Calculated properties

Compound	Symmetry	Case	Method	Remark	Result
tetragonal BeAu2	I4/mmm	-	r²SCAN	metallic, and in good metals electrons carry most of the heat	electron thermal conductivity ke at 300 K (WF law) 87 W/mK; K/μ 5.05; longitudinal sound velocity 3.51 km s⁻¹; transverse speed of sound 1.39 km s⁻¹; average sound velocity 1.58 km s⁻¹; TD 193 K; lower limit of lattice thermal conductivity 0.59 W/mK
HfSiO4	I41/amd	Si on Hf's site next to Si on Hf's site	HSE06	-	complex binding energy (energy released on pairing) for Fermi energy at mid-gap 0.98 eV; complex binding energy (energy released on pairing) for neutral pair from neutral constituents 0.98 eV
rhombohedral Fe9Ti2Zr	R-3m	-	r²SCAN	-	elastic stiffness constant C11 285 GPa; elastic stiffness constant C12 94.8 GPa; elastic stiffness constant C13 82.5 GPa; elastic stiffness constant C33 303 GPa; elastic stiffness constant C44 82.7 GPa; elastic stiffness constant C14 11.1 GPa
MnRuIrSi	F-43m	-	r²SCAN	-	number of electrons in occupied 3d states per Mn atom 5.6; occupied Mn 3d band centre relative to EF -3.03 eV; number of electrons in occupied 4d states per Ru atom 7.6; occupied Ru 4d band centre relative to EF -3.00 eV; number of electrons in occupied 5d states per Ir atom 8.1; occupied Ir 5d band centre relative to EF -3.86 eV